Calculated properties

r2SCAN+rVV10 gives BaSnP2Se6 [P21] a k²_max (thickness-shear mode) of 4.1 %, a highest e31,f of a substrate-clamped film of 0.38 C/m² and a largest ratio of the squared effective piezoelectric coefficient e31,f to the absolute permittivity of 0.9 GPa.